First-principles data

- γ-GaSe (space group R3m): r2SCAN+D3(BJ)-ATM unit cell volume (hexagonal axes) 296.7 Å³, number of atoms in the cell 12, volume per atom 24.73 Å³